r2SCAN gives a V_Ge (q = 0) center (site 8 of 12) in Ge6C in R3m (42-atom host supercell) a DOS near EF (about ±0.4 eV) of 0.174 states/eV per atom.
LAK gives MnPd3Ag4 in Immm (ferromagnetic order) a DOS near EF (about ±0.4 eV) of 0.279 states/eV per atom, a DOS spin polarization near EF of -14.17 % and a highest spin moment of any atom of 4.250 Bohr magnetons.
BEEF-vdW gives IrRuRh3Pt2 in Cm a DOS near EF (about ±0.4 eV) of 1.417 states/eV per atom and a ΔE_mix vs. C2/m Ru2Rh3Pt2 and C2/m Ir2Rh3Pt2 of -4.164 meV per atom.
optB88-vdW predicts that ZnAu in R-3m ((2,2) superlattice) has a DOS near EF (about ±0.4 eV) of 0.299 states/eV per atom.